Compound & Symmetry & Method & Remark & Result & lab value \\
\hline
TiO$_{2}$ & C2/m & r²SCAN & - & hole mass (at 34° from [101]) 0.92 m_e; hole mass (at 20° from [10−1]) 2.2 m_e; hole mass (along b) 2.2 m_e & TiO2 (anatase, I41/amd): hole mass = 0.8 m_e \\
a-SiO$_{2}$–ZrO$_{2}$–TiO$_{2}$ (77 mol% SiO$_{2}$, 12 mol% ZrO$_{2}$, 11 mol% TiO$_{2}$) & - & r²SCAN & a learned potential made the glass & static dielectric constant 5.399 & - \\
Cu$_{3}$Al$_{2}$Se$_{6}$ & I$\bar{4}$2d & r²SCAN & - & electrons per atom (filled shells, Cu 3d) 9.6; band centre from the Fermi level (filled shells, Cu 3d) -2.33 eV; electrons per atom (filled shells, Al 3p) 1.7; electrons per atom (filled shells, Se 4p) 4.6; band centre from the Fermi level (filled shells, Se 4p) -2.96 eV & - \\
Pmc21 ScAlN2(100) [wurtzite (11-20)] on R-3m NiCl2(0001) & - & r²SCAN+rVV10 with HSE06 band edges & - & valence offset (film less substrate) 2.54 eV; conduction offset (film less substrate) 2.51 eV & - \\